Q: What does LDA give for Ga₄Se₃Te₃ (space group C2/m)?
A: The cell volume V (20 atoms) is 464.0 Å³.

Task: estimate the r2SCAN result for Sn5Si (space group R-3m).
Answer: cell volume V (hexagonal axes) 460.4 Å³ and number of formula units Z 3

Task: estimate the HSE06 result for tungsten cobalt nickel silicide (WCoNiSi₃) (space group Pmm2).
Answer: cell volume V 80.65 Å³ and number of formula units Z 1

Task: estimate the LDA result for barium silver arsenide (Ba₂AgAs) (space group R3̄m).
Answer: cell volume V (hexagonal axes, 12 atoms) 431.1 Å³